{"compound": "trigonal Be2 K1 Li1 P2", "space_group": "P3̄m1, #164", "method": "PET-MAD-S 1.6 (machine-learned potential)", "heat of formation [eV/atom]": -0.6}
{"compound": "orthorhombic Cu2 Ni2 Ti1", "space_group": "Immm, #71", "method": "DFT (r2SCAN)", "heat of formation [eV/atom]": -0.2}
{"compound": "trigonal La3 S1 Sb2", "space_group": "P3̄m1, #164", "method": "r2SCAN+rVV10", "heat of formation [eV/atom]": -1.8}
{"compound": "triclinic Cl1 H1 Hg1", "space_group": "P1, #1", "method": "PET-OMAD-S+D3(BJ) (machine-learned potential)", "heat of formation [eV/atom]": -0.3}
{"compound": "monoclinic Cu2 Hf1 Te3", "space_group": "P2₁/m, #11", "method": "r2SCAN+rVV10", "heat of formation [eV/atom]": -0.5}
{"compound": "tetragonal Cu1 Ni15 V4", "space_group": "P4/mmm, #123", "method": "DFT (r2SCAN)", "heat of formation [eV/atom]": -0.1}
{"compound": "HfO2", "space_group": "C2/m", "method": "DFT (r2SCAN)", "heat of formation [eV/atom]": -3.7, "measured": "HfO2 (monoclinic, P21/c): formation enthalpy = -1144.7 kJ/mol, or -3.9547 eV/atom (298 K)"}
{"compound": "rhombohedral Ag6 Mg8 Zn1", "space_group": "R3̄, #148", "method": "DFT (r2SCAN)", "heat of formation [eV/atom]": -0.1}
{"compound": "La4AsP2Se", "space_group": "P2/m", "method": "hybrid DFT (HSE06)", "heat of formation [eV/atom]": -2.0}
{"compound": "rhombohedral Cr2 Mn1 Ni1 O6", "space_group": "R3, #146", "method": "r2SCAN+U", "heat of formation [eV/atom]": -2.0}
{"compound": "tetragonal B1 Ga1 In2 Sb4", "space_group": "I4̄2m, #121", "method": "hybrid DFT (HSE06)", "heat of formation [eV/atom]": 0.0}
{"compound": "tetragonal Al1 Ga2 In3 Sb6", "space_group": "P4̄m2, #115", "method": "TPSS", "remark": "doubtful: it includes the strain energy of another functional's geometry", "heat of formation [eV/atom]": -0.1}
{"compound": "trigonal Al2 C1 Ca1 O2", "space_group": "P3̄m1, #164", "method": "DFT (r2SCAN)", "heat of formation [eV/atom]": -2.0}
{"compound": "tetragonal O8 Si3 Ti1", "space_group": "P4̄, #81", "method": "DFT (r2SCAN)", "heat of formation [eV/atom]": -3.0}
{"compound": "triclinic Ag1 Cl4 Pd1", "space_group": "P1̄, #2", "method": "r2SCAN+rVV10", "heat of formation [eV/atom]": -0.6}
{"compound": "MgHf4N5", "space_group": "I4/m", "method": "DFT (r2SCAN)", "heat of formation [eV/atom]": -1.9}